DFT results

According to r2SCAN, PbGe3 (space group P3m1) (on the lattice of SnGe3) has a density of states within about 0.2 eV of the Fermi level of 0.248 states/eV per atom.
At the r²SCAN+U level, Mn2VSbO6 (space group P21/c) shows a percent change of axes for 1 percent of volume (a) of 0.33, a percent change of axes for 1 percent of volume (b) of 0.24 and a percent change of axes for 1 percent of volume (c) of 0.40.
At the HSE06+D3 level, 3R-Lu₂CCl₂ (at p = 2 GPa) shows an electron effective mass of 0.51 m_e.
According to r2SCAN, ordered Ba₀.₅Sr₀.₅AlGe (space group #164) has a formation energy of -0.56 eV/atom.
At the r2SCAN level, Mo₃VSe₈ (space group #187) shows a density of states within about 0.4 eV of the Fermi level of 0.116 states/eV per atom, a spin polarisation near the Fermi level of -18.65 % and a largest spin moment on one atom of 1.095 μB.
At the r2SCAN level, ordered Sn₀.₂₅Si₀.₇₅ (space group #115) (at p = 1 GPa) shows a lowest optical phonon at the zone centre (negative if imaginary) of 105.4 cm⁻¹.
At the HSE06+D3 level, spinel CdCr2O4 (space group Fd-3m) (remark: the highest of several) shows a LO phonon at Γ of 711 cm⁻¹.
According to r²SCAN+rVV10, La4RhPtBr2 (space group P2/m) has a volume of 29.9 Å³/atom.
According to r2SCAN, Ba₃Cu₄Al₄ (space group #217) has a quadrupole coupling size (Cu) of 14.2 MHz, a highest NQR line (Cu) of 7.09 MHz and a field gradient Vzz (Al) of 0.00 ×10²¹ V/m².
According to r²SCAN+U, Sr₃Mn₂O₈ (011̄2) (space group #166) (top layer O, then Sr, O and Mn) has a moment within spheres of topmost atoms (Mn) of 1.53 μB.
According to r²SCAN+rVV10, Pbam Ru5Si3(110) on P-3m1 MgI2(0001) (remark: this method failed a lab check: work of separation) has a work of separation of 0.531 J/m².
According to r²SCAN with HSE06 band edges, carbon at the oxygen position in two-layer pseudowollastonite (monocalcium silicate) (space group #15) (8f site at (0.11, 0.31, 0.75), most favorable growth conditions for the defect) (remark: further charges may be stable) has a formation energy with Fermi level at valence band top (charge +1) of 0.91 eV, a formation energy with Fermi level at valence band top (charge 0) of 4.01 eV and a formation energy with Fermi level at valence band top (charge -1) of 7.84 eV.
According to SCAN+rVV10, 1T-TaS2 (space group P-3m1) has a density of states within about 0.2 eV of the Fermi level of 0.490 states/eV per atom and a mean Fermi velocity of 5.438 10⁵ m/s.
According to HSE06, carbon at the nitrogen position (site 1 of 6) in Sc₄InAlN₆ (space group #156) (1/24 substitution) (remark: doubtful: the k-mesh, or the interpolation on it, may be too coarse) has a calculated widest gap near the Fermi level of 1.161 eV.
According to r2SCAN, Co₂NiGa₈ (space group #65) has a mean Bader charge (Co) of -0.54 e, a mean Bader charge (Ni) of -0.39 e and a mean Bader charge (Ga) of 0.18 e.
At the r²SCAN+rVV10 with HSE06 band edges level, Ir(001) on In2O3(0001) (corundum structure) shows an electron barrier of -0.235 eV.
At the r2SCAN level, Hf₃Ru₄Sb (space group #166) shows a permittivity at 633 nm (ε1) of 14 and a permittivity at 633 nm (ε2) of 27.
According to HSE06, a random substitutional alloy of La₂Sn₀.₂Zr₁.₈O₇ (space group #227) has a calculated band gap of 5.67 eV.
According to r2SCAN, Fe₃Pt (space group #166) has a resistivity times mean free path along worst axis of 10.8 ×10⁻¹⁶ Ω m² and a spin polarisation of current of 55 %.
According to r2SCAN, Ti₄Co₃Ir (space group #166) has a site moments (Ir) of 0.16 μB.
According to MACE-MPA-0 (machine-learned potential), Te substituting for Se (5-fold site) in IrIn6Se2S (space group P1) (1 in 6) has a substitution energy of 0.36 eV.
According to r²SCAN+rVV10, amorphous Ge26Sb17Se57 (remark: a learned potential made the glass; its conductivities tend to be high) has a Cahill-Pohl minimum thermal conductivity at 300 K of 0.29 W/(m K), a Cahill-Pohl minimum thermal conductivity at high temperature of 0.30 W/(m K), a longitudinal speed of sound of 2.41 km/s and a transverse speed of sound of 1.32 km/s.
According to r²SCAN+rVV10, Na₃LiU₃Se₈ (space group #166) has a volume of 26.6 Å³/atom.
At the HSE06 level, SrZnPdF₆ (101̄1) (space group #149) (top layer F, then F and Pd, from the bulk band edges) shows a surface electron affinity of 3.68 eV.